crystal & space group & method & result \\
\hline
cubic Ge & Im-3m & OFR2 & unit cell volume (2 atoms) 36.65 Å³ \\
In4N3P & P3m1 & PET-OMat-S (machine-learned potential) & unit cell volume 146.8 Å³; number of formula units Z 1 \\
hexagonal Cr4GaTlC2 & P-6m2 & PET-OMat-S (machine-learned potential) & unit cell volume 98.41 Å³; number of atoms in the cell 8 \\
rhombohedral ZnCN2 & R-3m & rVV10 & unit cell volume (hexagonal axes, Z = 3) 132.2 Å³ \\
PtTiGeSi & P4mm & r²SCAN & unit cell volume (4 atoms) 61.22 Å³ \\
trigonal CdZnSe2 & P3m1 & GGA-PBEsol & unit cell volume (4 atoms) 101.0 Å³ \\
cubic LiIrIn2 & Fm-3m & r²SCAN & unit cell volume (Z = 4) 272.0 Å³ \\
triclinic ZnCd3Ga2N2O4 & P1 & GGA-PBEsol & unit cell volume 163.7 Å³; number of formula units Z 1 \\
rhombohedral Ta4C3P & R-3m & HSE & unit cell volume (hexagonal axes) 293.4 Å³; number of atoms in the cell 24 \\
tetragonal Y2Ru & I4/mcm & GGA-PBE & unit cell volume (12 atoms) 294.4 Å³ \\
trigonal Na3Sc3Ag6As4P2 & P321 & GGA-PBE & unit cell volume 352.6 Å³; number of formula units Z 1 \\
rhombohedral Ni2AuSn4 & R-3m & SevenNet-0 (machine-learned potential) & unit cell volume (hexagonal axes, Z = 3) 429.6 Å³ \\
hexagonal Ti5Si3 & P63/mcm & RPBE & unit cell volume 253.3 Å³; number of atoms in the cell 16 \\
tetragonal NbV4Ni4P4 & I4/m & r²SCAN & unit cell volume 313.6 Å³; number of formula units Z 2 \\
Mg2Zn2S3Te & P3m1 & PET-OMat-S (machine-learned potential) & unit cell volume 191.7 Å³; number of formula units Z 1 \\
zircon-type TiSiO4 & - & HSEsol & unit cell volume (24 atoms) 226.5 Å³; volume per atom 9.438 Å³ \\